Computed values

NbMoSi2C4 [P3m1], P3m1 order with 10% unlike pairs | PET-OMat-S (machine-learned potential) | relative energy taking the P3m1 atomic ordering with 40% unlike-species pairs as zero: -96.54 meV atom⁻¹